| Formula | Space group | Functional | Result |
|---|---|---|---|
| tetragonal HfPdPtAu | I4̄m2 | PBEsol + spin-orbit coupling | ħω_p 4.6 eV; root mean square electron velocity on the Fermi surface 0.67 ×10⁶ m/s; Allen–Dynes logarithmically averaged phonon energy 14 meV; ħω̄_2 15 meV; product λ⟨ω²⟩ of electron-phonon coupling strength and mean-square phonon energy 35 meV²; phonon energy at which the cumulative electron-phonon coupling λ(ω) reaches half its total 14 meV |
| orthorhombic LaNiRu | Imma | DFT-r2SCAN | CIELAB lightness L* 80; redness (a*) 2; CIELAB b* (+ yellow, − blue) 2; C* value in CIELAB color space 3 |